{"compound": "BaBPO5", "space_group": "P3_121", "system": "point defect Va_O^0, Wyckoff 6c, x = 0.14, y = 0.57, z = 0.3, oxygen-rich", "method": "r²SCAN", "formation energy before relaxation [eV]": 5.00, "change in total magnetic moment [μ_B]": 0.0}
{"compound": "tantalum niobium carbide (Ta4NbC4)", "space_group": "I4/m", "system": "point defect Va_Nb^0, in the niobium-rich limit", "method": "r²SCAN", "formation energy before relaxation [eV]": 3.40, "change in total magnetic moment [μ_B]": 0.0}
{"compound": "LaCo4Zn", "space_group": "P-6m2", "system": "neutral Zn vacancy, Zn-rich", "method": "r²SCAN", "remark": "Another defect let the crystal relax to a form that is 8 meV per atom lower, so the crystal may be unstable, though in a metal so small a gain may come from the sampling of k-points", "formation energy before relaxation [eV]": 1.42, "change in total magnetic moment [μ_B]": 1.1}
{"compound": "HfNi2Si2", "space_group": "I4/mmm", "system": "neutral Hf vacancy, Hf-rich", "method": "r²SCAN", "formation energy before relaxation [eV]": 4.09, "change in total magnetic moment [μ_B]": 0.0}
{"compound": "tungsten manganese boride (WMn2B4)", "space_group": "Immm", "system": "point defect Va_W^0, in the tungsten-rich limit", "method": "r²SCAN", "formation energy before relaxation [eV]": 0.66, "change in total magnetic moment [μ_B]": 2.4}
{"compound": "patronite VS4", "system": "point defect Va_V^0, in the vanadium-rich limit", "method": "r2SCAN+rVV10", "formation energy before relaxation [eV]": 5.54, "change in total magnetic moment [μ_B]": 1}
{"compound": "Li2TaNbO6", "space_group": "R3", "system": "neutral Li vacancy, site 3a at 0 0 0, Li-rich", "method": "r²SCAN", "formation energy before relaxation [eV]": 5.89, "change in total magnetic moment [μ_B]": 0.9}
{"compound": "strontium gold germanide (Sr3Au8Ge3)", "space_group": "Pnnm", "system": "point defect Va_Au^0, 4g position, fractional coordinates 0.19, 0.5, 0, Au-rich chemical potential", "method": "r²SCAN", "formation energy before relaxation [eV]": 0.81}